At the r2SCAN level, Cu$_3$TaTe$_2$S$_2$ (No. 35) shows a powder d$_{eff}$ of 15.8 pm/V, a maximum second-order NLO coefficient d for co-polarized fundamental and SH waves of 23.6 pm/V and a Miller coefficient of 0.066 pm/V. According to r²SCAN+rVV10, Rb$_2$KAg$_3$As$_2$ (No. 166) has an As NQCC (absolute value) of 27.3 MHz and a maximum arsenic nuclear quadrupole resonance (NQR) frequency of 13.7 MHz. According to r²SCAN+rVV10, C15H11FN2O3S (P-1) has an electric field gradient V$_{zz}$ at S of 7.85 ×10²¹ V/m², an EFG asymmetry parameter η at the S site of 0.06, a S NQCC (absolute value) of 13.2 MHz, a maximum sulfur nuclear quadrupole resonance (NQR) frequency of 6.59 MHz, an electric field gradient V$_{zz}$ at F of 27.2 ×10²¹ V/m² and an EFG asymmetry parameter η at the F site of 0.20. According to HISS+SOC, ZrAl2Si (I4/mmm) has a computed bandgap of 0.00 eV. According to r²SCAN+U+rVV10 shifted to the HSE06 gap, FeHCl$_4$ (No. 11) has a refractive index at 589 nm normal to the bc plane of 1.77, a refractive index for 589 nm light polarised parallel to the c-axis of 1.82 and a refractive index for 589 nm light polarised parallel to the b-axis of 1.94. According to r2SCAN, AmReH$_9$ (No. 194) has an americium site moment of 6.25 Bohr magnetons and a rhenium site moment of 0.05 Bohr magnetons. At the PBEsol level, layered LiCrO2 (R-3m) (+1.6% uniaxial strain along [0001]) (remark: not the ground state) shows a lowest Γ-point phonon frequency excluding acoustic modes (imaginary reported as negative) of 214.2 1/cm. At the PBEsol level, MgZnSe$_2$ (No. 160) shows a lowest Γ-point phonon frequency excluding acoustic modes (imaginary reported as negative) of 50.71 1/cm, an ε$_∞$ (isotropic average) of 6.038, an isotropic average of the lattice thermal conductivity tensor at 300 K of 11.40 W/m·K, a lattice contribution to the thermal conductivity normal to the c axis at 300 K of 11.84 W/m·K, a κ$_L$ along the c axis at 300 K of 10.53 W/m·K and a κ$_l$,avg (300 K, no isotope scattering) of 11.96 W/m·K.